Q: What does r2SCAN+rVV10 give for Cu2WTe4 [I-42m]?
A: The electron effective mass is 1.10 mₑ.